Computed values

At the r2SCAN + SOC level, Sr(HF$_2$)F [P2$_1$/c] shows a SOC-corrected r2SCAN band gap of 7.56 eV.
According to r2SCAN + SOC, NaGaI$_2$ [P4/mmm] has a SOC-corrected r2SCAN band gap of 1.54 eV.
At the r2SCAN + SOC level, LiBa$_2$AlO$_4$ [P2$_1$/m] shows a SOC-corrected r2SCAN band gap of 4.23 eV.
At the r2SCAN + SOC level, CsLi$_2$(SH)$_3$ [P2$_1$/m] shows a SOC-corrected r2SCAN band gap of 4.15 eV.
At the r2SCAN + SOC level, AuBr₂ClCs [I4/mmm] shows a SOC-corrected r2SCAN band gap of 0.40 eV.
According to r2SCAN + SOC, BaCaTe$_2$ [Pmmn] has a SOC-corrected r2SCAN band gap of 1.61 eV.
According to r2SCAN + SOC, KSr$_2$YBr$_8$ [P2/m] has a SOC-corrected r2SCAN band gap of 4.48 eV.
According to r2SCAN + SOC, CsLaZn2Br8 [R-3] has a SOC-corrected r2SCAN band gap of 3.18 eV.
At the r2SCAN + SOC level, In$_2$SiTe$_6$ [C2/c] shows a SOC-corrected r2SCAN band gap of 0.88 eV.